Simulation summary

When Ce₂Pt₃Al₅ in Cmc2₁ is calculated with r2SCAN, the unit cell volume is 744.4 Å³ and the number of atoms in the cell is 40.